Simulation summary

When YbFe4Sb12 skutterudite is calculated with r²SCAN, the mean Bader effective charge QB of Yb is 1.41 e, the mean Bader effective charge QB of Fe is 0.00 e and the mean Bader effective charge QB of Sb is -0.12 e. We ran r2SCAN+rVV10 on orthorhombic TlEuBr3 (Cmcm, #63) and found that its avg. Bader vol. (Tl) is 31.5 Å3, its avg. Bader vol. (Eu) is 20.9 Å3 and its avg. Bader vol. (Br) is 39.0 Å3. We ran r2SCAN+rVV10 with HSE06 band edges on PdS (101)/AgI (110) and found that its valence band step from AgI to PdS is -0.351 eV and its conduction band step from AgI to PdS is -1.75 eV. We ran r²SCAN on orthorhombic Ba2La2O5 (Pbam, #55) and found that its formation enthalpy is -3.2 eV per atom. When cubic Mg3ZnS4 (P-43m, #215) is calculated with r²SCAN, the optical permittivity ε_opt is 4.13, the ε_ionic is 2.71, the n is 2.03, the birefringence is 0.000, the reflectance R (hν < Eg) is 0.116 and the αel is 21.3 Å³ per formula unit. We ran r2SCAN+U on Ba2Ti2F11 (P3221) and found that its band gap pressure coefficient is -7.9 meV/GPa, its calculated volumetric deformation potential of the energy gap is 0.38 eV, its calculated rate of change of the minimum vertical gap with the natural logarithm of volume is 0.38 eV, its logarithmic derivative of the magnetic moment with respect to volume is 0.06 and its bulk modulus −V(∂P/∂V) is 47.5 GPa. We ran HSE on the point defect Cl(i) in melt-quenched amorphous La0.4O0.6 (remark: this method missed its lab check; a learned potential made the glass) and found that its SD of vertical charge transition level from E_VBM across defect sites (q: 0 → -1) is 0.29 eV. We ran r²SCAN on tetragonal NiCuZn2 (P4/mmm, #123) and found that its electrical resistivity along the a axis at room temperature is 6.2 μΩ cm and its electrical resistivity along the c axis at room temperature is 3.8 μΩ cm. When orthorhombic BaSi (Cmcm, #63) is calculated with r²SCAN, the electric field gradient Vzz at Si is -2.63 ×10²¹ V/m² and the asymmetry parameter of the electric field gradient at Si is 0.97. We ran r2SCAN+rVV10 on triclinic C10H24AlN3 (P-1, #2) and found that its C11 is 17.1 GPa, its C12 is 6.6 GPa, its C13 is 8.1 GPa, its C22 is 27.7 GPa, its C23 is 8.5 GPa and its C33 is 20.6 GPa. When cubic Li2NiGe3O8 (P4332, #212) is calculated with r2SCAN+U shifted to the HSE06 gap, the direct absorption onset at α = 10 μm⁻¹ is 6.40 eV, the direct absorption coefficient at 589 nm is 0.00 per μm and the photovoltaic efficiency limit of a 0.5 μm film from direct optical transitions is 0.0 %. When orthorhombic ZrPd3Au2 (Cmmm, #65) (biaxially strained by +2% in the (001) plane, cell otherwise fixed) is calculated with MACE-MPA-0 (machine-learned potential), the lowest Γ-point phonon frequency excluding acoustic modes (imaginary reported as negative) is 68.00 cm⁻¹.